First-principles data

Task: estimate the r2SCAN result for cubic ordered ZnSe0.875S0.125 (space group F-43m, #216).
Answer: mean coefficient of linear thermal expansion at 100 K 3.9 ppm/°C, mean coefficient of linear thermal expansion at 200 K 7.1 ppm/°C, mean coefficient of linear thermal expansion at 300 K 8.0 ppm/°C, mean coefficient of linear thermal expansion at 400 K 8.3 ppm/°C, mean coefficient of linear thermal expansion at 500 K 8.4 ppm/°C and mean coefficient of linear thermal expansion at 700 K 8.6 ppm/°C

Q: What does r²SCAN with HSE06 band edges give for sulfur-site fluorine in orthorhombic Al5As3S3 (space group Pmm2, #25) (1b lattice site, (x, y, z) = (0, 0.5, 0.81), growth limit where this defect forms most easily) (remark: further charges may be stable)?
A: The formation energy at the VBM for charge state +1 is -0.63 eV and the formation energy at the VBM for charge state -1 is 3.46 eV.